Calculated properties

compound; space group; case; theory; result
monoclinic Ba2BiTaO6; -; (111)-oriented surface, terminated by O over O and O; r2SCAN meta-GGA; outward shift δz of outer O atoms with respect to mid-slab -0.50 Å
lanthanum magnesium platinum oxide (La2MgPtO6); P21/c; (001)-oriented surface, terminated by a half-occupied layer of La2O2 over 2 O; r2SCAN meta-GGA; "outward shift δz of outer O atoms with respect to mid-slab 0.03 Å; outward shift δz of outer La atoms with respect to mid-slab -0.37 Å"
Mn-Co-Ga compound Mn4Co5Ga; P4/mmm; (101)-oriented surface, terminated by MnCo over MnCo and CoGa; r2SCAN meta-GGA; "outward shift δz of outer Co atoms with respect to mid-slab 0.01 Å; outward shift δz of outer Mn atoms with respect to mid-slab 0.04 Å"
Ca-Pd-In compound Ca5Pd2In; I4/mcm; (101)-oriented surface, terminated by a half-occupied layer of Ca over Ca and Pd; r2SCAN meta-GGA; outward shift δz of outer Ca atoms with respect to mid-slab -0.09 Å
Tl2SnAs2S6; P-3; (10-11) surface, ending in S over Tl; r2SCAN+rVV10; outward shift δz of outer S atoms with respect to mid-slab 0.04 Å
Ca3Ga2N4; C2/c; (110) surface, ending in Ca over N; r2SCAN meta-GGA; outward shift δz of outer Ca atoms with respect to mid-slab -0.03 Å
scandium titanium nitride (Sc2Ti2N3); C2/m; (20-1)-oriented surface, terminated by Sc over N; r2SCAN meta-GGA; outward shift δz of outer Sc atoms with respect to mid-slab -0.19 Å
BaMoO3(SeO3); P21/c; (11-1) surface, ending in O over BaOSe and O; r2SCAN meta-GGA; outward shift δz of outer O atoms with respect to mid-slab -0.18 Å
Sc-Ni compound Sc6Ni5; Immm; (011)-oriented surface, terminated by Sc over Ni and Sc; r2SCAN meta-GGA; outward shift δz of outer Sc atoms with respect to mid-slab -0.13 Å
scandium digermanide; Cmcm; (001)-oriented surface, terminated by a half-occupied layer of ScGe2 over ScGe2; r2SCAN meta-GGA; outward shift δz of outer Sc atoms with respect to mid-slab -0.03 Å
titanium(II) bromide; P-3m1; (01-12)-oriented surface, terminated by Br over Ti; r2SCAN+U+rVV10; outward shift δz of outer Br atoms with respect to mid-slab -0.02 Å
C12H12BN8Tl; P-1; (001)-oriented surface, terminated by H (out of NH) over a half-occupied layer of C2H2, C, H, N (out of NH) and Tl; r2SCAN+rVV10; outward shift δz of outer H atoms with respect to mid-slab -0.05 Å
1T'-tantalum(IV) telluride; -; (40-1)-oriented surface, terminated by Te over Te, TaTe and Ta; r2SCAN+rVV10; outward shift δz of outer Te atoms with respect to mid-slab -0.38 Å
Y4Al2O9; P21/c; (011) surface, ending in half a plane of O over half a plane of O and Al; r2SCAN meta-GGA; outward shift δz of outer O atoms with respect to mid-slab -0.14 Å
BaNi(SO4)2; C2/m; (11-1)-oriented surface, terminated by a half-occupied layer of BaO2 over SO; r2SCAN+U; outward shift δz of outer Ba atoms with respect to mid-slab -0.36 Å
ordered Mg0.5Cd0.5; Pmma; (101)-oriented surface, terminated by Cd over Mg; r2SCAN meta-GGA; outward shift δz of outer Cd atoms with respect to mid-slab 0.00 Å